Calculated properties

Mg2O9P2V (space group I4cm) was studied in PBE+U (remark: another spin order may be lower), where its total magnetic moment equals 0.99 μB per formula unit.
Within r2SCAN, Li2SiO3 (space group Cmc21) is found to have a magnetic moment of 0.00 μB per formula unit.